Task: estimate the r2SCAN with HSE06 band edges result for interstitial H in Na2PdO2 [Immm].
Answer: transition level ε(+/0) measured from the VBM 1.67 eV, transition level ε(+/0) measured down from the CBM 1.44 eV, transition level ε(0/-) measured from the VBM 2.03 eV and transition level ε(0/-) measured down from the CBM 1.08 eV